First-principles data

formula; symmetry; method; remark; result; lab value
MgAg₈; I4/mmm, tetragonal; r2SCAN; -; "magnesium electric field gradient (Vzz) -0.11 ×10²¹ V/m²; Mg-site field-gradient asymmetry parameter 0.00; magnitude of the Mg quadrupole coupling constant 0.547 MHz; highest zero-field quadrupole resonance frequency of the Mg nuclei 0.164 MHz"; -
Y3CuGeSe7; P63; r2SCAN; -; "modulus of elasticity in shear 26.5 GPa; Young modulus 68.6 GPa; ν 0.29; density 5.63 g/cm³; bulk modulus 52.3 GPa; AU 1.2"; density 5.773 g/cm³ (hexagonal, calculated from X-ray cell)
Cu₂MgCr₄S₈; R3̄m, rhombohedral; r2SCAN and HSE06; -; "vibrational frequency with the highest IR intensity 341 cm-1; band strength A of the most intense IR absorption 1227 km/mol; total intensity of the IR-active modes 4751 km/mol; highest polar LO phonon frequency 420 cm-1"; -
PuRuB₄; Cmmm, orthorhombic; r2SCAN; not the ground state; cell volume per atom 10.3 Å^3/atom; -